DFT results

We ran r²SCAN on BiPd6O8 (bismuth palladium oxide) in Fm-3m and found that its R at λ = 450 nm is 35 %, its R at λ = 550 nm is 30 %, its R at λ = 633 nm is 32 % and its R at λ = 650 nm is 31 %.